{"compound": "orthorhombic Ba₂MgIr₄Ge₄", "space_group": "Cmcm", "method": "r2SCAN meta-GGA", "elastic stiffness constant C11 [GPa]": 210, "elastic stiffness constant C12 [GPa]": 68.6, "elastic stiffness constant C13 [GPa]": 102, "elastic stiffness constant C22 [GPa]": 161, "elastic stiffness constant C23 [GPa]": 48.9, "elastic stiffness constant C33 [GPa]": 234}
{"compound": "hexagonal Gd₃Mn₂C₆", "space_group": "P6₃/m", "method": "r2SCAN meta-GGA", "elastic stiffness constant C11 [GPa]": 237, "elastic stiffness constant C12 [GPa]": 114, "elastic stiffness constant C13 [GPa]": 52.4, "elastic stiffness constant C33 [GPa]": 276, "elastic stiffness constant C44 [GPa]": 47.5}
{"compound": "tetragonal Zr₄GeP", "space_group": "P4/mcc", "method": "r2SCAN meta-GGA", "elastic stiffness constant C11 [GPa]": 259, "elastic stiffness constant C12 [GPa]": 72.1, "elastic stiffness constant C13 [GPa]": 78.4, "elastic stiffness constant C33 [GPa]": 233, "elastic stiffness constant C44 [GPa]": 112, "elastic stiffness constant C66 [GPa]": 86.4}
{"compound": "monoclinic Ba₂V₃O₉", "space_group": "P2₁", "method": "PBEsol+U", "elastic stiffness constant C46 [GPa]": -0.2}
{"compound": "NaCaBe2(BO3)2F", "space_group": "Cc", "method": "r2SCAN meta-GGA", "elastic stiffness constant C46 [GPa]": 3.0}
{"compound": "hexagonal Y₆GaSb₂", "space_group": "P6̄2m", "method": "r2SCAN+rVV10", "elastic stiffness constant C11 [GPa]": 114, "elastic stiffness constant C12 [GPa]": 47.5, "elastic stiffness constant C13 [GPa]": 44.9, "elastic stiffness constant C33 [GPa]": 87.4, "elastic stiffness constant C44 [GPa]": 44.7}
{"compound": "triclinic C₁₆H₄₈Si₈", "space_group": "P1̄", "method": "r2SCAN+rVV10", "elastic stiffness constant C44 [GPa]": 3.2, "elastic stiffness constant C55 [GPa]": 3.2, "elastic stiffness constant C66 [GPa]": 4.8, "elastic stiffness constant C14 [GPa]": 0.3, "elastic stiffness constant C15 [GPa]": 0.1, "elastic stiffness constant C16 [GPa]": 0.5}
{"compound": "orthorhombic Ba₃GeO", "space_group": "Pnma", "method": "r2SCAN+rVV10", "elastic stiffness constant C11 [GPa]": 67.5, "elastic stiffness constant C12 [GPa]": 24.1, "elastic stiffness constant C13 [GPa]": 30.2, "elastic stiffness constant C22 [GPa]": 73.6, "elastic stiffness constant C23 [GPa]": 29.1, "elastic stiffness constant C33 [GPa]": 74.0}
{"compound": "tetragonal Rb₂ScSi₄O₁₀F", "space_group": "I4/m", "method": "r2SCAN meta-GGA", "elastic stiffness constant C16 [GPa]": 1.3}
{"compound": "tetragonal TaMoO₄", "space_group": "I4₁md", "method": "r2SCAN+U and HSE06", "elastic stiffness constant C11 [GPa]": 589, "elastic stiffness constant C12 [GPa]": 43.6, "elastic stiffness constant C13 [GPa]": 186, "elastic stiffness constant C33 [GPa]": 265, "elastic stiffness constant C44 [GPa]": 92.0, "elastic stiffness constant C66 [GPa]": 39.9}
{"compound": "monoclinic YTiNbO₆", "space_group": "P2₁/c", "method": "r2SCAN meta-GGA", "elastic stiffness constant C11 [GPa]": 305, "elastic stiffness constant C12 [GPa]": 146, "elastic stiffness constant C13 [GPa]": 92.0, "elastic stiffness constant C22 [GPa]": 312, "elastic stiffness constant C23 [GPa]": 114, "elastic stiffness constant C33 [GPa]": 211}
{"compound": "monoclinic RhPd₂Pt₂", "space_group": "C2/m", "method": "r2SCAN meta-GGA", "elastic stiffness constant C44 [GPa]": 117, "elastic stiffness constant C55 [GPa]": 70.1, "elastic stiffness constant C66 [GPa]": 115, "elastic stiffness constant C15 [GPa]": -30.3, "elastic stiffness constant C25 [GPa]": -0.4, "elastic stiffness constant C35 [GPa]": 34.4}
{"compound": "orthorhombic Li₆NBr₃", "space_group": "Ibca", "method": "r2SCAN meta-GGA", "elastic stiffness constant C11 [GPa]": 38.8, "elastic stiffness constant C12 [GPa]": 18.4, "elastic stiffness constant C13 [GPa]": 18.5, "elastic stiffness constant C22 [GPa]": 40.0, "elastic stiffness constant C23 [GPa]": 18.6, "elastic stiffness constant C33 [GPa]": 40.2}
{"compound": "triclinic C₁₆H₂₀MnN₈O₆", "space_group": "P1̄", "method": "r2SCAN+rVV10", "elastic stiffness constant C45 [GPa]": 6.3, "elastic stiffness constant C46 [GPa]": 0.7, "elastic stiffness constant C56 [GPa]": -3.8}
{"compound": "triclinic CoAu₂(CN)₈·8H₂O", "space_group": "P1̄", "method": "r2SCAN+rVV10", "elastic stiffness constant C24 [GPa]": 2.7, "elastic stiffness constant C25 [GPa]": -1.2, "elastic stiffness constant C26 [GPa]": 2.0, "elastic stiffness constant C34 [GPa]": -1.2, "elastic stiffness constant C35 [GPa]": 16.7, "elastic stiffness constant C36 [GPa]": -0.9}
{"compound": "triclinic Na₄NpO₄(OH)₃·2H₂O", "space_group": "P1̄", "method": "r2SCAN meta-GGA", "elastic stiffness constant C45 [GPa]": 0.4, "elastic stiffness constant C46 [GPa]": 0.2, "elastic stiffness constant C56 [GPa]": -3.2}
{"compound": "orthorhombic Sc₂HfNi₄Ge₂Si₂", "space_group": "Immm", "method": "r2SCAN meta-GGA", "elastic stiffness constant C44 [GPa]": 96.1, "elastic stiffness constant C55 [GPa]": 92.5, "elastic stiffness constant C66 [GPa]": 116}
{"compound": "LiLa2IrO6", "space_group": "P21/c", "method": "r2SCAN meta-GGA", "elastic stiffness constant C44 [GPa]": 72.1, "elastic stiffness constant C55 [GPa]": 54.9, "elastic stiffness constant C66 [GPa]": 62.0, "elastic stiffness constant C15 [GPa]": 15.8, "elastic stiffness constant C25 [GPa]": -6.6, "elastic stiffness constant C35 [GPa]": -6.1}
{"compound": "tetragonal LiRh₂Si₂", "space_group": "P4/mbm", "method": "r2SCAN meta-GGA", "elastic stiffness constant C11 [GPa]": 260, "elastic stiffness constant C12 [GPa]": 148, "elastic stiffness constant C13 [GPa]": 102, "elastic stiffness constant C33 [GPa]": 410, "elastic stiffness constant C44 [GPa]": 65.8, "elastic stiffness constant C66 [GPa]": 75.2}
{"compound": "monoclinic Y₂Cr₂C₃", "space_group": "C2/m", "method": "r2SCAN meta-GGA", "elastic stiffness constant C11 [GPa]": 258, "elastic stiffness constant C12 [GPa]": 92.9, "elastic stiffness constant C13 [GPa]": 103, "elastic stiffness constant C22 [GPa]": 253, "elastic stiffness constant C23 [GPa]": 102, "elastic stiffness constant C33 [GPa]": 283}
{"compound": "monoclinic CaY₂Ni₄Ga₂", "space_group": "C2/m", "method": "r2SCAN meta-GGA", "elastic stiffness constant C44 [GPa]": 59.0, "elastic stiffness constant C55 [GPa]": 28.1, "elastic stiffness constant C66 [GPa]": 26.5, "elastic stiffness constant C15 [GPa]": -11.5, "elastic stiffness constant C25 [GPa]": 9.9, "elastic stiffness constant C35 [GPa]": 10.7}
{"compound": "tetragonal Sc₃Au₄", "space_group": "I4/mmm", "method": "r2SCAN meta-GGA", "elastic stiffness constant C11 [GPa]": 142, "elastic stiffness constant C12 [GPa]": 96.7, "elastic stiffness constant C13 [GPa]": 80.5, "elastic stiffness constant C33 [GPa]": 185, "elastic stiffness constant C44 [GPa]": 50.3, "elastic stiffness constant C66 [GPa]": 82.9}
{"compound": "triclinic Ca₁₃Mg₂", "space_group": "P1̄", "method": "r2SCAN meta-GGA", "elastic stiffness constant C11 [GPa]": 31.9, "elastic stiffness constant C12 [GPa]": 11.3, "elastic stiffness constant C13 [GPa]": 12.6, "elastic stiffness constant C22 [GPa]": 28.3, "elastic stiffness constant C23 [GPa]": 16.4, "elastic stiffness constant C33 [GPa]": 29.9}
{"compound": "monoclinic La₄Cu₂N", "space_group": "C2/m", "method": "r2SCAN meta-GGA", "elastic stiffness constant C46 [GPa]": -1.5}
{"compound": "C7H8ClN3O4", "space_group": "Cc", "method": "r2SCAN+rVV10", "elastic stiffness constant C44 [GPa]": 8.8, "elastic stiffness constant C55 [GPa]": 10.1, "elastic stiffness constant C66 [GPa]": 12.0, "elastic stiffness constant C15 [GPa]": 5.1, "elastic stiffness constant C25 [GPa]": -0.4, "elastic stiffness constant C35 [GPa]": 7.2}
{"compound": "monoclinic Sc₆SbP₂Se₃", "space_group": "C2/m", "method": "r2SCAN meta-GGA", "elastic stiffness constant C46 [GPa]": -8.2}
{"compound": "Cu3Al", "space_group": "P4/mmm", "method": "r2SCAN meta-GGA", "elastic stiffness constant C11 [GPa]": 157, "elastic stiffness constant C12 [GPa]": 157, "elastic stiffness constant C13 [GPa]": 133, "elastic stiffness constant C33 [GPa]": 190, "elastic stiffness constant C44 [GPa]": 105, "elastic stiffness constant C66 [GPa]": 120}
{"compound": "orthorhombic HgZnS₂", "space_group": "Pmn2₁", "method": "r2SCAN meta-GGA", "elastic stiffness constant C44 [GPa]": 32.4, "elastic stiffness constant C55 [GPa]": 34.1, "elastic stiffness constant C66 [GPa]": 12.9}
{"compound": "hexagonal Cr₂ZnC", "space_group": "P6₃/mmc", "method": "r2SCAN meta-GGA", "elastic stiffness constant C11 [GPa]": 311, "elastic stiffness constant C12 [GPa]": 61.6, "elastic stiffness constant C13 [GPa]": 84.0, "elastic stiffness constant C33 [GPa]": 267, "elastic stiffness constant C44 [GPa]": 110}
{"compound": "CaY2SnO6", "space_group": "R3", "method": "r2SCAN meta-GGA", "elastic stiffness constant C15 [GPa]": 8.8}
{"compound": "monoclinic Y₆C₃SeS₂", "space_group": "C2/m", "method": "r2SCAN meta-GGA", "elastic stiffness constant C44 [GPa]": 91.2, "elastic stiffness constant C55 [GPa]": 78.8, "elastic stiffness constant C66 [GPa]": 66.7, "elastic stiffness constant C15 [GPa]": 9.2, "elastic stiffness constant C25 [GPa]": -1.2, "elastic stiffness constant C35 [GPa]": -4.4}
{"compound": "ErMg2", "space_group": "P63/mmc", "method": "r2SCAN meta-GGA", "elastic stiffness constant C11 [GPa]": 84.2, "elastic stiffness constant C12 [GPa]": 32.1, "elastic stiffness constant C13 [GPa]": 22.8, "elastic stiffness constant C33 [GPa]": 93.3, "elastic stiffness constant C44 [GPa]": 23.4}